Formula; Space group; Case; Theory; Directionally averaged tensile surface stress [N/m]
Y₅Ir₂O₁₂; C2/m; (112̄) surface plane, terminated by O over IrO₄; DFT-r2SCAN; 2.0
brannerite-type magnesium metavanadate; -; (010) surface plane, terminated by MgV₂O₆ over MgV₂O₆; DFT-r2SCAN; 1.2
UMoC₂; Pnma; (100) surface plane, terminated by UMo over C; DFT-r2SCAN; 0.6
LiPd2Tl; I4/mmm; (112) surface, ending in LiPd2Tl over LiPd2Tl; DFT-r2SCAN; 0.9